monoclinic IrAuS₄ (space group P2/m) by r²SCAN → nearest neighbours (S–S) 2.12 Å, nearest neighbours (Ir–S) 2.37 Å, nearest neighbours (Au–S) 2.39 Å
triclinic IrFeSrO₅ (space group P1̄) by r2SCAN+U → nearest neighbours (Fe–O) 1.85 Å, nearest neighbours (Ir–O) 1.92 Å, nearest neighbours (Sr–O) 2.44 Å
Fr2BePo2 (space group Ibam) by r2SCAN+rVV10 → nearest neighbours (Be–Po) 2.62 Å, nearest neighbours (Fr–Po) 3.86 Å
monoclinic InCu₂La₈ (space group C2/m) by r²SCAN → nearest neighbours (La–Cu) 2.83 Å, nearest neighbours (La–In) 3.39 Å
rhombohedral PtPdNi₂Te₆ (space group R3) by r²SCAN → nearest neighbours (Ni–Te) 2.59 Å, nearest neighbours (Pt–Te) 2.69 Å, nearest neighbours (Pd–Te) 2.70 Å
rhombohedral ZnAg₆F₈ (space group R3̄) by r²SCAN → nearest neighbours (Zn–F) 2.02 Å, nearest neighbours (Ag–F) 2.37 Å
tetragonal IrMoTa₆ (space group I4/mmm) by r²SCAN → nearest neighbours (Ta–Ir) 2.78 Å, nearest neighbours (Ta–Mo) 2.78 Å, nearest neighbours (Ta–Ta) 2.83 Å
rhombohedral W₃NpCs₂O₁₂ (space group R3̄m) by r²SCAN → nearest neighbours (W–O) 1.89 Å, nearest neighbours (Np–O) 2.21 Å, nearest neighbours (Cs–O) 3.29 Å
monoclinic Sn₅S₂I₆ (space group C2/m) by r2SCAN+rVV10 → nearest neighbours (Sn–S) 2.62 Å, nearest neighbours (Sn–I) 3.13 Å
tetragonal SnAl₃Hf₁₂ (space group P4/mmm) by r²SCAN → nearest neighbours (Hf–Al) 3.03 Å, nearest neighbours (Hf–Hf) 3.05 Å, nearest neighbours (Hf–Sn) 3.06 Å
Sc6HfS8 (space group Fm-3m) by r²SCAN → nearest neighbours (Sc–S) 2.59 Å, nearest neighbours (Hf–S) 2.60 Å
orthorhombic SnAg₃Ca₂ (space group Fmmm) by r²SCAN → nearest neighbours (Ag–Ag) 2.74 Å, nearest neighbours (Ag–Sn) 2.76 Å, nearest neighbours (Ca–Ag) 3.26 Å
triclinic C₇H₆ClNO₄S (space group P1̄) by r2SCAN+rVV10 → nearest neighbours (C–H) 1.08 Å, nearest neighbours (O–N) 1.23 Å, nearest neighbours (C–C) 1.38 Å, nearest neighbours (O–S) 1.45 Å, nearest neighbours (C–Cl) 1.71 Å
Rh₂Lu₂O₇ pyrochlore by r²SCAN → nearest neighbours (Rh–O) 1.98 Å, nearest neighbours (Lu–O) 2.17 Å
monoclinic InCa₄Si (space group C2/c) by r²SCAN → nearest neighbours (Ca–Si) 2.98 Å, nearest neighbours (Ca–In) 3.28 Å
cubic AlNiP (space group F4̄3m) by r²SCAN → nearest neighbours (Ni–Al) 2.35 Å, nearest neighbours (Ni–P) 2.35 Å
triclinic C₂₂H₃₆N₄O₈ (space group P1̄) by r2SCAN+rVV10 → nearest neighbours (H–N) 1.03 Å, nearest neighbours (C–H) 1.08 Å, nearest neighbours (C–O) 1.26 Å, nearest neighbours (C–N) 1.36 Å
rhombohedral SrMnB₂O₆ (space group R3̄) by r2SCAN+U → nearest neighbours (B–O) 1.37 Å, nearest neighbours (Mn–O) 1.90 Å, nearest neighbours (Sr–O) 2.53 Å
BaTaF7 (space group Pa-3) by r²SCAN → nearest neighbours (Ta–F) 1.93 Å, nearest neighbours (Ba–F) 2.73 Å
monoclinic InSAt (space group P2₁/c) by r2SCAN+rVV10 → nearest neighbours (In–S) 2.49 Å, nearest neighbours (In–At) 2.78 Å
hexagonal Al₃AgMg₃Ge₂ (space group P6̄2m) by r²SCAN → nearest neighbours (Al–Ge) 2.59 Å, nearest neighbours (Ag–Al) 2.66 Å, nearest neighbours (Mg–Ag) 2.78 Å
hexagonal GaVTaC (space group P6₃mc) by r²SCAN → nearest neighbours (V–C) 2.03 Å, nearest neighbours (Ta–C) 2.17 Å, nearest neighbours (V–Ga) 2.69 Å
AlB2-type ZrB₂ by r²SCAN → nearest neighbours (B–B) 1.83 Å, nearest neighbours (Zr–B) 2.55 Å
monoclinic PbK₂Cl₈ (space group C2/m) by r2SCAN+rVV10 → nearest neighbours (Cl–Cl) 2.05 Å, nearest neighbours (Pb–Cl) 2.53 Å, nearest neighbours (K–Cl) 3.06 Å